Computed values

With DFT-LDA, we obtain for In<sub>2</sub>AlGaPAs<sub>3</sub> (Pmm2) a volume of the unit cell of 194.1 Å³ and a number of formula units Z of 1. With DFT (r2SCAN), we obtain for TaW2 (P21/m) a volume of the unit cell of 98.94 Å³ and a number of atoms in the cell of 6. With DFT (PBE), we obtain for Ac<sub>2</sub>GeCl<sub>2</sub> (P-3m1) a volume of the unit cell of 163.4 Å³ and a number of atoms in the cell of 5. Calculations on Al<sub>2</sub>Co (P-3m1) with DFT (PBEsol) yield a volume of the unit cell (3 atoms) of 39.95 Å³. Calculations on PbBaSe<sub>2</sub> (R-3m) with PET-MAD-S 1.6 (machine-learned potential) yield a volume of the unit cell (hexagonal axes) of 394.3 Å³ and a number of formula units Z of 3. Calculations on Ga<sub>3</sub>As<sub>2</sub>Sb (I-4m2) with DFT (PBEsol) yield a volume of the unit cell of 294.9 Å³ and a number of atoms in the cell of 12. Calculations on BaBr<sub>2</sub>O<sub>6</sub> (C2/c) with DFT (PBE) yield a volume of the unit cell (36 atoms) of 698.4 Å³. With PBE+U, we obtain for Al<sub>12</sub>Tl<sub>16</sub>Eu (I-43m) a volume of the unit cell of 1497 Å³ and a number of atoms in the cell of 58. Calculations on Ni<sub>6</sub>Pt<sub>3</sub>CuCo<sub>4</sub> (P1) with EAM (force field) yield a volume of the unit cell (14 atoms) of 161.6 Å³ and a volume per atom of 11.54 Å³. Calculations on ZrNbSiGe (Pmm2) with DFT (PBEsol) yield a volume of the unit cell of 136.4 Å³, a number of formula units Z of 2 and a volume per atom of 17.05 Å³. With HISS, we obtain for YPd5Al4 (P4/mmm) a volume of the unit cell (Z = 1) of 154.2 Å³. Calculations on ordered Sn<sub>1.5</sub>Ge<sub>3.5</sub>C (Cm) with DFT (PBEsol) yield a volume of the unit cell (24 atoms) of 520.1 Å³. Calculations on MgF<sub>2</sub>·5H<sub>2</sub>O (P-1) with r²SCAN+D3 yield a volume of the unit cell (36 atoms) of 295.9 Å³ and a volume per atom of 8.220 Å³. Calculations on CaCs<sub>2</sub>Cl<sub>2</sub>I<sub>2</sub> (I4/mmm) with DFT (r2SCAN) yield a volume of the unit cell of 576.3 Å³ and a number of atoms in the cell of 14. Calculations on Al<sub>4</sub>CaAs<sub>4</sub>S (Pmn2<sub>1</sub>) with DFT (r2SCAN) yield a volume of the unit cell of 1841 Å³ and a number of formula units Z of 8. Calculations on CaCl2-type CaBr2 (Pnnm) with DFT (PBE) yield a volume of the unit cell of 205.1 Å³ and a number of atoms in the cell of 6. Calculations on ordered PbS<sub>0.25</sub>Se<sub>0.5</sub>Te<sub>0.25</sub> (Cmmm) with PET-OMAD-S (machine-learned potential) yield a volume of the unit cell (16 atoms) of 463.1 Å³. Calculations on Sc2CoZnC (P4/mmm) with DFT (r2SCAN) yield a volume of the unit cell of 75.20 Å³, a number of atoms in the cell of 5 and a volume per atom of 15.04 Å³. With PET-OMat-S (machine-learned potential), we obtain for Ag<sub>3</sub>SiP<sub>7</sub> (P2<sub>1</sub>/m) a volume of the unit cell (Z = 2) of 420.5 Å³. With r²SCAN+rVV10, we obtain for RaCa2Pt (Cmcm) a volume of the unit cell (16 atoms) of 567.0 Å³. With DFT (PBE), we obtain for AlB2-type MoB<sub>2</sub> a volume of the unit cell of 26.37 Å³ and a number of formula units Z of 1. With optB88-vdW, we obtain for LaOH (Fddd) a volume of the unit cell (Z = 16) of 845.5 Å³. Calculations on Co<sub>3</sub>Fe<sub>5</sub> (Cmmm) with EAM (force field) yield a volume of the unit cell of 183.1 Å³, a number of atoms in the cell of 16 and a volume per atom of 11.44 Å³. With TPSS, we obtain for Mg2AsP3 (C2) a volume of the unit cell of 266.8 Å³ and a number of atoms in the cell of 12.